Formula  Space group  Method  Result
Cd3Tl5Cl12  P-62m, No. 189  r2SCAN+rVV10  E_above_hull 46 meV atom⁻¹; cohesive energy of the solid 2.85 eV atom⁻¹; DOS at the Fermi level 0.26 per eV per atom; Sommerfeld constant without mass enhancement 12.0 mJ/(mol K²); mass per unit volume 5.48 g/cc; spin-orbit-corrected formation energy per atom -1.231 eV atom⁻¹
La3Rh2(CN)2N  I4/mmm  r2SCAN meta-GGA  E_above_hull 27 meV atom⁻¹; cohesive energy of the solid 6.13 eV atom⁻¹; DOS at the Fermi level 0.23 per eV per atom; Sommerfeld constant without mass enhancement 5.3 mJ/(mol K²); mass per unit volume 7.85 g/cc
Cu2MnSrBaAs2O2  I4mm, No. 107  r2SCAN meta-GGA  E_above_hull 15 meV atom⁻¹; cohesive energy of the solid 4.39 eV atom⁻¹; DOS at the Fermi level 0.29 per eV per atom; Sommerfeld constant without mass enhancement 6.12 mJ/(mol K²); mass per unit volume 6.30 g/cc
Y2La3SrTe6  C2/m, No. 12  r2SCAN+rVV10  E_above_hull 35 meV atom⁻¹; cohesive energy of the solid 4.95 eV atom⁻¹; DOS at the Fermi level 0.61 per eV per atom; Sommerfeld constant without mass enhancement 17.3 mJ/(mol K²); mass per unit volume 6.19 g/cc; spin-orbit-corrected formation energy per atom -1.745 eV atom⁻¹